{"compound": "SrOs₂As₂", "space_group": "#139", "method": "r2SCAN+rVV10", "density ρ [g/cm^3]": 10.33, "energy above the convex hull of competing phases [meV per atom]": 211, "atomisation energy per atom [eV atom⁻¹]": 5.45, "N(E_F) [per eV per atom]": 0.44}
{"compound": "CsRbNaSb", "space_group": "#216", "method": "r2SCAN+rVV10", "density ρ [g/cm^3]": 4.04, "energy above the convex hull of competing phases [meV per atom]": 26, "atomisation energy per atom [eV atom⁻¹]": 1.92}
{"compound": "SrV₃S₆", "space_group": "#12", "method": "DFT (r2SCAN)", "density ρ [g/cm^3]": 3.34, "energy above the convex hull of competing phases [meV per atom]": 12, "atomisation energy per atom [eV atom⁻¹]": 4.77}
{"compound": "LaCoO₃", "space_group": "#2", "method": "DFT (r2SCAN)", "density ρ [g/cm^3]": 7.18, "atomisation energy per atom [eV atom⁻¹]": 5.99, "experiment": "LaCoO3 (R-3c): density = 7280 kg/m³ (298 K, from lattice constants)"}
{"compound": "Cs₂RbBiF₆", "space_group": "#225", "method": "DFT (r2SCAN)", "density ρ [g/cm^3]": 4.74, "atomisation energy per atom [eV atom⁻¹]": 3.79}
{"compound": "InZrSe₂", "space_group": "#166", "method": "r2SCAN+rVV10", "density ρ [g/cm^3]": 5.90, "energy above the convex hull of competing phases [meV per atom]": 80, "atomisation energy per atom [eV atom⁻¹]": 4.60, "N(E_F) [per eV per atom]": 0.53}
{"compound": "CsZn₂Sb₂", "space_group": "#139", "method": "r2SCAN+rVV10", "density ρ [g/cm^3]": 5.68, "energy above the convex hull of competing phases [meV per atom]": -16, "atomisation energy per atom [eV atom⁻¹]": 2.30, "N(E_F) [per eV per atom]": 0.21}
{"compound": "RbF2", "space_group": "I4/mmm", "method": "r2SCAN+rVV10", "density ρ [g/cm^3]": 3.58, "atomisation energy per atom [eV atom⁻¹]": 2.92}
{"compound": "β-ThCl₄", "method": "DFT (r2SCAN)", "density ρ [g/cm^3]": 4.48, "energy above the convex hull of competing phases [meV per atom]": 10, "atomisation energy per atom [eV atom⁻¹]": 4.74, "experiment": "density = 4.59 g/cm³ (tetragonal, 298 K), cohesive energy = 4.75 eV per atom (heats of formation)"}
{"compound": "ordered In₀.₂Ga₀.₈As₀.₈P₀.₂", "space_group": "#82", "method": "DFT (r2SCAN)", "density ρ [g/cm^3]": 5.18, "energy above the convex hull of competing phases [meV per atom]": 15, "atomisation energy per atom [eV atom⁻¹]": 3.30}
{"compound": "CsScBr3", "space_group": "P63/mmc", "method": "r2SCAN+rVV10", "density ρ [g/cm^3]": 4.31, "energy above the convex hull of competing phases [meV per atom]": -5, "atomisation energy per atom [eV atom⁻¹]": 3.83}
{"compound": "NaBeAs", "space_group": "#129", "method": "r2SCAN+rVV10", "density ρ [g/cm^3]": 3.48, "energy above the convex hull of competing phases [meV per atom]": 19, "atomisation energy per atom [eV atom⁻¹]": 3.20, "experiment": "NaBeAs (Ni2In type, P63/mmc): density = 3.16 g/cm³ (directly measured density)"}